Cs1 F2 Na1 (P4/mmm, no. 123); PET-OMat-S (machine-learned potential); volume of the unit cell: 91.59 Å³; number of atoms in the cell: 4
zincblende SiGe; LAK; volume of the unit cell: 177.2 Å³; number of formula units Z: 4
Br1 Ga1 Po1 (Pnnm, no. 58); r2SCAN+rVV10; volume of the unit cell: 383.6 Å³; number of formula units Z: 4
Ni1 Pd1 Zr2 (P4/mmm, no. 123); EAM (force field) (remark: doubtful: it relaxed to a cell whose proportions differ from the given one's by over 8%); volume of the unit cell (4 atoms): 71.05 Å³
B2 Ca2 Cl1 N4 Y1 (P-3m1, no. 164); r2SCAN meta-GGA; volume of the unit cell: 160.7 Å³; number of atoms in the cell: 10; volume per atom: 16.07 Å³
Ba1 La1 Nb1 O5 (P2_1/c, no. 14); r2SCAN meta-GGA; volume of the unit cell (Z = 8): 976.0 Å³; volume per atom: 15.25 Å³
B20 PtGa; DFT (PBEsol); volume of the unit cell: 117.9 Å³; number of atoms in the cell: 8
Ga1 Pt1 Sr2 (R3m, no. 160); vdW-DF-cx; volume of the unit cell (hexagonal axes): 391.0 Å³; number of atoms in the cell: 12